Computed values

With r²SCAN, we obtain for Ga₂AlIn₃P₃Sb₃ (P31c) a mean atomic volume of 27.3 Å³/atom.